Task: estimate the optB88-vdW result for trigonal AlGaSb<sub>2</sub> (P3m1, #156).
Answer: volume of the unit cell 119.2 Å³, number of formula units Z 1 and volume per atom 29.79 Å³

Q: What does r2SCAN+D4 give for rhombohedral Hg<sub>2</sub>Mg<sub>3</sub>S<sub>4</sub>Se (R3m, #160)?
A: The volume of the unit cell (hexagonal axes, 30 atoms) is 732.6 Å³.

Q: What does r2SCAN+D4 give for hexagonal As<sub>2</sub>Kr (P6<sub>3</sub>/mmc, #194)?
A: The volume of the unit cell is 190.1 Å³ and the number of atoms in the cell is 6.

Q: What does PBE+D4 give for NaCl-type LaAs?
A: The volume of the unit cell (Z = 4) is 232.1 Å³.